Computed values

Within r2SCAN+rVV10, BaSnTe2 (space group P2_1/c, no. 14) is found to have a NN Sn–Te separation of 2.89 Å and a NN Ba–Te separation of 3.43 Å.